Computed values

1. alpha-quartz silicon dioxide (space group P3221, No. 154), vacancy-hydrogen pair (V_O–H_i): r2SCAN meta-GGA (remark: v_O–H_i(+3) is lower with its parts further apart; v_O–H_i(+3) may not be converged) E_bind for (V_O-H_i)^{•••} formed from V_O^{••} + H_i^{•} (positive means attraction) -1.65 eV
2. monoclinic hafnium dioxide (space group P21/c, No. 14), lutetium-sulfur pair (LuHf–SO): HSE06 hybrid DFT (remark: the host may rearrange around Lu_Hf–S_O(+5); Lu_Hf–S_O(+5) may not be converged; the host may rearrange around S_O(+6); S_O(+6) may not be converged; a level of Lu_Hf–S_O may be missing) E_bind for (Lu_Hf-S_O)^{•••••} formed from Lu_Hf′ + S_O^{••••••} (positive means attraction) 1.79 eV
3. gallium(III) arsenide, beryllium-tin pair (BeGa–SnGa): r2SCAN meta-GGA E_bind for (Be_Ga-Sn_Ga)^{×} formed from Be_Ga′ + Sn_Ga^{•} (positive means attraction) 0.30 eV
4. HfZrO4 (space group Pc), Al on Hf's site next to Al on Zr's site, an ordered alloy: r2SCAN meta-GGA (remark: the host may rearrange around Al_Hf–Al_Zr(0)) E_bind for (Al_Hf-Al_Zr)^{×} formed from Al_Hf^{×} + Al_Zr^{×} (positive means attraction) 0.79 eV
5. baddeleyite (zirconium oxide), gallium-magnesium pair (GaZr–MgZr): PBE0 (remark: the host may rearrange around Ga_Zr–Mg_Zr(0)) E_bind for (Ga_Zr-Mg_Zr)^{×} formed from Ga_Zr^{×} + Mg_Zr^{×} (positive means attraction) 1.03 eV
6. rutile GeO2 (space group P42/mnm), N on O's site next to Si on Ge's site: HSE06 hybrid DFT (remark: N_O–Si_Ge(+5) may not be converged; N_O(+5) can rearrange into a lower defect; N_O(+5) may not be converged; the host may rearrange around N_O(+5)) E_bind for (N_O-Si_Ge)^{•••••} formed from N_O^{•••••} + Si_Ge^{×} (positive means attraction) 1.84 eV
7. fluorite calcium fluoride, lanthanum-oxygen pair (LaCa–OF): HSE06 hybrid DFT (remark: the host may rearrange around La_Ca–O_F(+2); the host may rearrange around O_F(+1)) E_bind for (La_Ca-O_F)^{••} formed from La_Ca^{•} + O_F^{•} (positive means attraction) -0.51 eV
8. 4H-silicon carbide (space group P63mc, No. 186), hydrogen-hydrogen pair (H_i–H_i): HSE06 hybrid DFT E_bind for (H_i-H_i)^{••} formed from H_i^{•} + H_i^{•} (positive means attraction) -0.24 eV, E_bind for (H_i-H_i)^{×} formed from H_i′ + H_i^{•} (positive means attraction) 1.76 eV, E_bind for (H_i-H_i)′′ formed from H_i′ + H_i′ (positive means attraction) -0.32 eV
9. monoclinic IGZO (space group P2/m, No. 10), zinc-vacancy pair (ZnGa–VGa), an ordered alloy: r2SCAN meta-GGA (remark: the host may rearrange around Zn_Ga–v_Ga(-1); the host may rearrange around v_Ga(0); v_Ga can rearrange into a lower defect) E_bind for (Zn_Ga-V_Ga)′ formed from Zn_Ga′ + V_Ga^{×} (positive means attraction) 0.26 eV
10. rutile stannic oxide (space group P42/mnm, No. 136), nitrogen-tantalum pair (NO–TaSn): r2SCAN meta-GGA (remark: N_O–Ta_Sn(+6) may not be converged; the host may rearrange around N_O–Ta_Sn(+6); N_O(+5) can rearrange into a lower defect; N_O(+5) may not be converged; the host may rearrange around N_O(+5)) E_bind for (N_O-Ta_Sn)^{••••••} formed from N_O^{•••••} + Ta_Sn^{•} (positive means attraction) -0.56 eV
11. α-Al2O3 (space group R-3c), Mg on Al's site next to Mg on Al's site: PBE0 E_bind for (Mg_Al-Mg_Al)^{•} formed from Mg_Al^{×} + Mg_Al^{•} (positive means attraction) 0.20 eV, E_bind for (Mg_Al-Mg_Al)^{×} formed from Mg_Al^{×} + Mg_Al^{×} (positive means attraction) 0.31 eV, E_bind for (Mg_Al-Mg_Al)′ formed from Mg_Al′ + Mg_Al^{×} (positive means attraction) 0.14 eV, E_bind for (Mg_Al-Mg_Al)′′ formed from Mg_Al′ + Mg_Al′ (positive means attraction) -0.48 eV
12. zircon-type ZrSiO4, vacancy-hydrogen pair (V_O–H_i): HSE06 hybrid DFT (remark: the atom fills the vacancy) E_bind for (V_O-H_i)^{•} formed from V_O^{×} + H_i^{•} (positive means attraction) 2.01 eV
13. cuprite (dicopper oxide), chlorine-zinc pair (ClO–ZnCu): HSE06 hybrid DFT (remark: the host may rearrange around Cl_O–Zn_Cu(-2); the host may rearrange around Cl_O(-1)) E_bind for Fermi level at the conduction band minimum (positive means attraction) 0.90 eV
14. 2H-tungsten disulphide, niobium-vacancy pair (NbW–VW): r2SCAN meta-GGA E_bind for (Nb_W-V_W)′ formed from Nb_W′ + V_W^{×} (positive means attraction) 0.21 eV, E_bind for (Nb_W-V_W)′′ formed from Nb_W′ + V_W′ (positive means attraction) -0.21 eV
15. gallium(III) nitride, beryllium-germanium pair (BeGa–GeGa): HSE06 hybrid DFT E_bind for Fermi level at the valence band maximum (positive means attraction) 0.09 eV, E_bind for Fermi level in the middle of the gap (positive means attraction) 0.50 eV, E_bind for Fermi level at the conduction band minimum (positive means attraction) 0.50 eV, E_bind for neutral pair from neutral constituents (positive means attraction) 3.29 eV
16. bixbyite In2O3 (space group Ia-3), C on O's site next to Ti on In's site: r2SCAN meta-GGA (remark: the host may rearrange around C_O–Ti_In(+5); C_O–Ti_In(+5) may not be converged; the host may rearrange around C_O(+4)) E_bind for (C_O-Ti_In)^{•••••} formed from C_O^{••••} + Ti_In^{•} (positive means attraction) -0.79 eV